## Co4HfTiSi4 (Cmmm)
DFT (r2SCAN) results
electron-phonon coupling constant λ: 0.255
mean free path of electrons at 300 K: 7.959 nm

## Al2PtPd2IrTi2 (P-4m2)
DFT (r2SCAN) results
density of states at the Fermi energy including spin-orbit interaction: 0.71 per eV per atom